{"formula": "IrPt12Rh2", "sg": "I4/m, tetragonal", "xc": "vdW-DF3-opt2", "conventional cell volume (Z = 2) [Å³]": 451.0, "volume per atom [Å³]": 15.03}
{"formula": "C10H15N9Zn", "sg": "P-1, triclinic", "xc": "r2SCAN+rVV10", "conventional cell volume [Å³]": 650.3, "number of atoms in the cell": 70}
{"formula": "ilmenite-type MgSnO3", "sg": "R-3", "xc": "r²SCAN", "conventional cell volume (hexagonal axes) [Å³]": 338.4, "number of formula units Z": 6, "volume per atom [Å³]": 11.28}
{"formula": "Ag2S", "sg": "Cmcm", "xc": "HSE06", "conventional cell volume (12 atoms) [Å³]": 269.9}
{"formula": "TiNb2O7", "sg": "C2/m", "xc": "r²SCAN", "conventional cell volume (Z = 6) [Å³]": 803.4, "volume per atom [Å³]": 13.39}
{"formula": "half-Heusler AsCdLi", "xc": "PBE", "conventional cell volume (12 atoms) [Å³]": 253.6}
{"formula": "Tl2LuInSe4", "sg": "I-42m", "xc": "r2SCAN+rVV10", "conventional cell volume (Z = 2) [Å³]": 448.5}
{"formula": "Th2IrAu", "sg": "R-3m", "xc": "r²SCAN", "conventional cell volume (hexagonal axes) [Å³]": 321.6, "number of formula units Z": 3}
{"formula": "Hg2Mg2S3Te", "sg": "R3m, rhombohedral", "xc": "MACE-MPA-0+D3(BJ) (machine-learned potential)", "conventional cell volume (hexagonal axes) [Å³]": 645.0, "number of formula units Z": 3, "volume per atom [Å³]": 26.87}
{"formula": "BaSb4O6", "sg": "P4/mmm", "xc": "PBEsol", "conventional cell volume (Z = 1) [Å³]": 173.9}
{"formula": "Li2TaNbO6", "sg": "Fm-3m", "xc": "PBEsol", "conventional cell volume [Å³]": 484.8, "number of formula units Z": 4, "volume per atom [Å³]": 12.12}
{"formula": "CuGa2Ta", "sg": "P4/mmm, tetragonal", "xc": "PBEsol", "conventional cell volume [Å³]": 58.15, "number of atoms in the cell": 4, "volume per atom [Å³]": 14.54}
{"formula": "NbW2O6", "sg": "P42/mnm", "xc": "r²SCAN", "conventional cell volume [Å³]": 204.0, "number of formula units Z": 2}
{"formula": "AlIrPdZr", "sg": "F-43m, cubic", "xc": "r²SCAN", "conventional cell volume [Å³]": 259.3, "number of formula units Z": 4, "volume per atom [Å³]": 16.21}
{"formula": "Ta2Nb2AsP3", "sg": "Pmm2", "xc": "HSEsol", "conventional cell volume [Å³]": 125.8, "number of formula units Z": 1}
{"formula": "N2OTi2", "sg": "I4/mmm, tetragonal", "xc": "SevenNet-l3i5 (machine-learned potential)", "conventional cell volume [Å³]": 143.8, "number of atoms in the cell": 10, "volume per atom [Å³]": 14.38}
{"formula": "GaTi3", "sg": "Pm-3m, cubic", "xc": "LDA", "conventional cell volume (4 atoms) [Å³]": 60.28}
{"formula": "TaNbN2", "sg": "P-3m1", "xc": "r²SCAN", "conventional cell volume [Å³]": 43.32, "number of formula units Z": 1, "volume per atom [Å³]": 10.83}
{"formula": "CaFeO3", "sg": "Pnma", "xc": "r2SCAN+U", "conventional cell volume [Å³]": 214.2, "number of formula units Z": 4, "volume per atom [Å³]": 10.71}
{"formula": "Ga3InSe5", "sg": "P3m1, trigonal", "xc": "r2SCAN+rVV10", "conventional cell volume [Å³]": 225.5, "number of formula units Z": 1}
{"formula": "TaZn3", "sg": "Pm-3m, cubic", "xc": "PBEsol", "conventional cell volume (4 atoms) [Å³]": 57.94}
{"formula": "AsGe3La2Rh4", "sg": "P-4m2, tetragonal", "xc": "r²SCAN", "conventional cell volume [Å³]": 186.4, "number of atoms in the cell": 10}
{"formula": "As2In4PSb", "sg": "Pm, monoclinic", "xc": "PBEsol", "conventional cell volume [Å³]": 232.4, "number of formula units Z": 1}
{"formula": "IrRhV3", "sg": "I4mm, tetragonal", "xc": "PBEsol", "conventional cell volume (10 atoms) [Å³]": 133.7, "volume per atom [Å³]": 13.37}
{"formula": "AuI6InRb2", "sg": "Cm, monoclinic", "xc": "r2SCAN+rVV10", "conventional cell volume (Z = 2) [Å³]": 841.2}
{"formula": "MoTi", "sg": "R-3m, rhombohedral", "xc": "PBE", "conventional cell volume (hexagonal axes) [Å³]": 97.85, "number of atoms in the cell": 6, "volume per atom [Å³]": 16.31}
{"formula": "AgAl2LiSe4", "sg": "I-4, tetragonal", "xc": "r²SCAN", "conventional cell volume (16 atoms) [Å³]": 382.4}
{"formula": "AuPbSb", "sg": "F-43m, cubic", "xc": "PBEsol", "conventional cell volume [Å³]": 319.4, "number of atoms in the cell": 12, "volume per atom [Å³]": 26.61}
{"formula": "silver sulfite", "sg": "P2_1/c, monoclinic", "xc": "PET-OMAD-S (machine-learned potential)", "conventional cell volume (Z = 4) [Å³]": 342.3}
{"formula": "CaCuPdZn", "sg": "R3m, rhombohedral", "xc": "PBEsol", "conventional cell volume (hexagonal axes) [Å³]": 227.8, "number of formula units Z": 3}
{"formula": "Ba4Mo3O10", "sg": "I4/mmm, tetragonal", "xc": "r²SCAN", "conventional cell volume (Z = 2) [Å³]": 486.5, "volume per atom [Å³]": 14.31}
{"formula": "Li2TlPb", "sg": "Fm-3m", "xc": "r²SCAN", "conventional cell volume [Å³]": 341.0, "number of atoms in the cell": 16}